Calculated properties

| Formula | Symmetry | Theory | Result |
|---|---|---|---|
| NiPt₄Co | P4/mmm | MACE-MPA-0 (machine-learned potential) | cell volume V (Z = 1) 85.60 Å³; volume per atom 14.27 Å³ |
| W₃VCN₃ | Cm | GGA-PBEsol | cell volume 175.2 Å³; number of atoms in the cell 16; volume per atom 10.95 Å³ |
| La₃SbSe₂ | C2/m | r²SCAN | volume of the conventional unit cell 736.6 Å³; number of atoms in the cell 24 |
| HgCdSeS | I212121 | r²SCAN | volume of the conventional unit cell 438.2 Å³; number of formula units Z 4 |
| GaLa₃Se₆ | Cmc2₁ | r²SCAN | volume of the unit cell 1188 Å³; number of atoms in the cell 40 |
| CuPt-ordered Ga2AsSb | R3m | DFT-LDA | cell volume V (hexagonal axes, 12 atoms) 300.2 Å³ |
| C54 TiSi₂ | - | r²SCAN | cell volume 335.0 Å³; number of formula units Z 8 |
| AgLa₂As | Cmcm | PET-MAD-S 1.6 (machine-learned potential) | cell volume 482.5 Å³; number of atoms in the cell 16; volume per atom 30.16 Å³ |
| Nb₃WSe₇Te | P3m1 | r2SCAN+D3(BJ) | volume of the conventional unit cell (12 atoms) 267.9 Å³ |
| TiOsP | P-62m | r²SCAN | unit cell volume 124.9 Å³; number of formula units Z 3 |
| Al₅P₃As₂ | Imm2 | TPSSh | unit cell volume 429.9 Å³; number of formula units Z 2 |
| β-Ni₂P₂O₇ | - | r2SCAN+U+rVV10 | volume of the conventional unit cell 229.2 Å³; number of formula units Z 2 |
| Mg₈Ca | I4/mmm | r²SCAN | cell volume V (Z = 2) 439.7 Å³ |
| Os₂CeLiB₈ | Amm2 | r²SCAN | unit cell volume (Z = 2) 240.0 Å³ |
| B2 PdAl | Pm-3m | SevenNet-0 (machine-learned potential) | unit cell volume 29.20 Å³; number of formula units Z 1 |
| InAu₂ | P6₃/mmc | r²SCAN | cell volume V (Z = 2) 114.5 Å³ |
| SnCu₆Ni | P6₃/mmc | r²SCAN | cell volume (Z = 2) 201.3 Å³ |
| Zn₂BaLi₆ | P3̄m1 | GGA-PBEsol | unit cell volume 194.5 Å³; number of formula units Z 1 |
| Ta₃ZrSi₂C₆ | P3m1 | GGA-PBEsol | conventional cell volume 157.0 Å³; number of formula units Z 1 |
| Ni₃Co₃Mo | Imm2 | r²SCAN | unit-cell volume (14 atoms) 159.0 Å³ |
| VTa₅ | P2/m | r²SCAN | conventional cell volume (6 atoms) 104.3 Å³; volume per atom 17.39 Å³ |
| Bi₃Th₅ | P6₃/mcm | r²SCAN | conventional cell volume (Z = 2) 515.7 Å³ |
| TcTaO₄ | P1̄ | r²SCAN | conventional cell volume (12 atoms) 133.9 Å³ |
| Ta2RhPd | I4/mmm | r²SCAN | cell volume 126.4 Å³; number of formula units Z 2; volume per atom 15.80 Å³ |